DFT results

Compound; Symmetry; Functional; Result
orthorhombic CaMg2Zn10; Fmmm, orthorhombic; r2SCAN; "energy above the hull (EAH) 117 meV atom⁻¹; cohesive energy (E_coh) 1.65 eV atom⁻¹; Fermi-level density of states 0.29 per eV per atom; Sommerfeld parameter γ from the bare DOS at EF 9.0 mJ/(mol K²); density 5.70 g/cm^3"
tetragonal Sc5Co4Sn; P4/mmm, tetragonal; r2SCAN; "energy above the hull (EAH) 50 meV atom⁻¹; cohesive energy (E_coh) 4.59 eV atom⁻¹; Fermi-level density of states 0.31 per eV per atom; Sommerfeld parameter γ from the bare DOS at EF 7.4 mJ/(mol K²); density 5.66 g/cm^3; E_form (SOC) -0.364 eV atom⁻¹"
tetragonal MgAgZn2; I-4m2, tetragonal; r2SCAN; "energy above the hull (EAH) 78 meV atom⁻¹; cohesive energy (E_coh) 1.95 eV atom⁻¹; Fermi-level density of states 0.22 per eV per atom; Sommerfeld parameter γ from the bare DOS at EF 2.08 mJ/(mol K²); density 6.80 g/cm^3"
orthorhombic Sr2NiRuIn4; Amm2, orthorhombic; r2SCAN; "energy above the hull (EAH) 129 meV atom⁻¹; cohesive energy (E_coh) 3.35 eV atom⁻¹; Fermi-level density of states 0.59 per eV per atom; Sommerfeld parameter γ from the bare DOS at EF 11.20 mJ/(mol K²); density 6.87 g/cm^3"
rhombohedral Pd12Pt6Sn; R-3, rhombohedral; r2SCAN; "energy above the hull (EAH) 6 meV atom⁻¹; cohesive energy (E_coh) 4.69 eV atom⁻¹; Fermi-level density of states 1.40 per eV per atom; Sommerfeld parameter γ from the bare DOS at EF 62.7 mJ/(mol K²); density 14.74 g/cm^3; E_form (SOC) -0.139 eV atom⁻¹"
Ba3Pd4Sb4; C2/m; r²SCAN+rVV10; "energy above the hull (EAH) 0.0 meV atom⁻¹; cohesive energy (E_coh) 4.20 eV atom⁻¹; Fermi-level density of states 0.45 per eV per atom; Sommerfeld parameter γ from the bare DOS at EF 11.6 mJ/(mol K²); density 7.38 g/cm^3; E_form (SOC) -0.954 eV atom⁻¹"
Hf5Fe4Pd; P4/mmm; r2SCAN; "energy above the hull (EAH) 71 meV atom⁻¹; cohesive energy (E_coh) 5.69 eV atom⁻¹; Fermi-level density of states 0.43 per eV per atom; Sommerfeld parameter γ from the bare DOS at EF 10.3 mJ/(mol K²); density 12.62 g/cm^3; E_form (SOC) -0.247 eV atom⁻¹"
hexagonal ScVC2; P63/mmc, hexagonal; r2SCAN; "energy above the hull (EAH) 0.0 meV atom⁻¹; cohesive energy (E_coh) 6.63 eV atom⁻¹; Fermi-level density of states 0.32 per eV per atom; Sommerfeld parameter γ from the bare DOS at EF 3.04 mJ/(mol K²); density 4.70 g/cm^3"